Calculated properties

When Si on In's site next to Zn on In's site in bixbyite In2O3 [Ia-3] is calculated with DFT-HSE06 (remark: the host may rearrange around Si_In–Zn_In(+2); shallow levels aren't counted), the max. stable charge state is 2 e.
When interstitial Ga neighboring a Fe atom occupying a Ga lattice site (Ga_{i}–Fe_{Ga}) in wurtzite GaN is calculated with DFT-HSE06 (remark: Fe_Ga–Ga_i(+3) has rearranged away from the named sites; shallow levels aren't counted), the max. stable charge state is 3 e.
We ran DFT-HSE06 on a missing O atom neighboring a Sr atom occupying a Zr lattice site (v_{O}–Sr_{Zr}) in baddeleyite (ZrO2) (remark: the host may rearrange around Sr_Zr–v_O(+2); shallow levels aren't counted) and found that its max. stable charge state is 2 e.
When a Mg atom occupying a Ga lattice site neighboring a Cl atom occupying an O lattice site (Mg_{Ga}–Cl_{O}) in beta-Ga2O3 is calculated with DFT-HSE06 (remark: shallow levels aren't counted), the max. stable charge state is 1 e and the minimum stable defect charge q is 0 e.